Simulation summary

| crystal | case | method | calculated band gap [eV] | experiment |
|---|---|---|---|---|
| chalcopyrite FeAgSe₂ | based on the r2SCAN crystal structure | B3LYP | 1.8 | band gap 0.23 eV (chalcopyrite) |